[DFT-r2SCAN] Fe₆Ge₆Yb (P6/mmm): energy above the convex hull = 0.0 meV atom⁻¹, cohesive energy = 4.30 eV/atom, electronic DOS g(E_F) = 0.26 per eV per atom, unenhanced Sommerfeld coefficient γ = 7.8 mJ/(mol K²), ρ_calc = 8.51 g/cc, E_form (SOC) = -0.202 eV/atom
[DFT-r2SCAN] C₂Ga₂Mn₃V (P3m1): energy above the convex hull = 26 meV atom⁻¹, cohesive energy = 4.68 eV/atom, electronic DOS g(E_F) = 0.26 per eV per atom, unenhanced Sommerfeld coefficient γ = 4.80 mJ/(mol K²), ρ_calc = 6.83 g/cc
[DFT-r2SCAN] Os₄Zr₁₁ (Fm3̄m): energy above the convex hull = 6 meV atom⁻¹, cohesive energy = 6.67 eV/atom, electronic DOS g(E_F) = 0.80 per eV per atom, unenhanced Sommerfeld coefficient γ = 28.3 mJ/(mol K²), ρ_calc = 9.58 g/cc, E_form (SOC) = -0.326 eV/atom
[DFT-r2SCAN] Ga₁₀SnZn₂ (Fmmm): energy above the convex hull = 165 meV atom⁻¹, cohesive energy = 2.50 eV/atom, electronic DOS g(E_F) = 0.37 per eV per atom, unenhanced Sommerfeld coefficient γ = 11.4 mJ/(mol K²), ρ_calc = 6.47 g/cc, E_form (SOC) = 0.166 eV/atom